At the r2SCAN with HSE06 band edges level, RhO2 on top of Si(100) (remark: this method failed its lab check) shows an electron injection barrier of 0.62 eV and a hole injection barrier of 0.50 eV.
According to HSE06, Al2BaMn2O8 (P-3) has a total magnetic moment per atom of 0.46 Bohr magnetons per atom.
At the r²SCAN level, Cs2O6OsRb3 (C2/m) shows an avg. spin mag. moment per Os (own + induced) of 1 μB.
At the r2SCAN+rVV10 shifted to the HSE06 gap level, C6H10N8O12Sr (C2/c) shows a real part of the refractive index for E ∥ b at 589 nm of 1.59, a n (λ = 589 nm, E at 42° to c) of 1.99 and a real part of the refractive index at 589 nm with the electric field 21° off the a axis of 2.33.